Simulation summary

At the r²SCAN + spin-orbit coupling level, UO2(H2PO2)2·H2O (space group P2_1/c) shows a valence spin splitting of 0.00 meV, a valence spin splitting coefficient α of 0.00 eV Å, a conduction spin splitting of 0.00 meV and a conduction spin splitting coefficient α of 0.00 eV Å.